We ran DFT (r2SCAN) on MgBePb2As4 [I-4] and found that its cell volume (Z = 2) is 418.1 Å³. We ran DFT (r2SCAN) on CeCrFeB₆ [Imm2] and found that its unit-cell volume is 164.3 Å³, its number of atoms in the cell is 18 and its volume per atom is 9.130 Å³. When NaYbMnS₃ [P2₁/m] is calculated with DFT (r2SCAN), the conventional cell volume (12 atoms) is 250.4 Å³ and the volume per atom is 20.87 Å³. When Gd₂CdSe₄ [Fd3̄m] is calculated with DFT (r2SCAN), the unit cell volume is 1652 Å³, the number of formula units Z is 8 and the volume per atom is 29.50 Å³. When Ba₄PbZr₅O₁₅ [Cmmm] is calculated with DFT (r2SCAN), the unit-cell volume is 738.8 Å³, the number of formula units Z is 2 and the volume per atom is 14.78 Å³. When HgZn3Te4 [R3m] is calculated with DFT-PBEsol, the unit cell volume (hexagonal axes) is 707.5 Å³, the number of formula units Z is 3 and the volume per atom is 29.48 Å³. We ran DFT (r2SCAN) on TaRu [Imma] and found that its volume of the conventional unit cell is 127.5 Å³ and its number of formula units Z is 4. When V₃N [P6₃22] is calculated with hybrid DFT (HSE06), the unit cell volume (8 atoms) is 88.42 Å³. We ran DFT (r2SCAN) on Ra₄Sr₂Bi₂O₁₁ [C2] and found that its cell volume V (38 atoms) is 695.4 Å³ and its volume per atom is 18.30 Å³. We ran DFT-PBEsol on Ca4Sn2Se5S [C2] and found that its cell volume V is 610.6 Å³, its number of atoms in the cell is 24 and its volume per atom is 25.44 Å³. When Zr₂IBr₃ [Pm] is calculated with r²SCAN+rVV10, the unit cell volume is 324.8 Å³ and the number of atoms in the cell is 12. When manganese diboride [P6/mmm] is calculated with DFT-PBE (remark: not the ground state), the volume of the conventional unit cell is 22.78 Å³, the number of atoms in the cell is 3 and the volume per atom is 7.593 Å³.